Q: What does r²SCAN give for a (102)-oriented FeCo₃ surface [P4/mmm] (terminated by FeCo₃ over FeCo₃)?
A: The outer atoms move out from slab middle (Co) is -0.06 Å and the outer atoms move out from slab middle (Fe) is 0.03 Å.

Q: What does r²SCAN give for a (100)-oriented orthorhombic Ca₃AsN surface (terminated by Ca over CaAsN)?
A: The outer atoms move out from slab middle (Ca) is -0.32 Å.

Task: estimate the r2SCAN+rVV10 result for a (101̄)-oriented BaGeSiS₄ surface [P2₁/m] (terminated by S over Ba).
Answer: outer atoms move out from slab middle (S) -0.03 Å

Task: estimate the r²SCAN result for a (100)-oriented SrCaSi surface [Pnma] (terminated by Sr over Ca).
Answer: outer atoms move out from slab middle (Sr) -0.28 Å

Q: What does r²SCAN give for a (001)-oriented FePS surface [P2₁/c] (terminated by P over S)?
A: The outer atoms move out from slab middle (P) is -0.32 Å.

Task: estimate the r2SCAN+rVV10 result for a (101̄)-oriented Sr₆Se₅S surface [C2/m] (terminated by Sr₆Se₅S over Sr₆Se₅S).
Answer: outer atoms move out from slab middle (Sr) -0.06 Å, outer atoms move out from slab middle (Se) 0.04 Å and outer atoms move out from slab middle (S) -0.07 Å

Q: What does r2SCAN+U give for a (100)-oriented ScCrF₆ surface [Fm3̄m] (terminated by F over ScCrF₄)?
A: The outer atoms move out from slab middle (F) is -0.02 Å.

Q: What does r²SCAN give for a (100)-oriented ScPd₂Sn₂ surface [Pmmn] (terminated by ScPd₂Sn₂ over ScPd₂Sn₂)?
A: The outer atoms move out from slab middle (Sc) is -0.04 Å, the outer atoms move out from slab middle (Pd) is -0.16 Å and the outer atoms move out from slab middle (Sn) is 0.07 Å.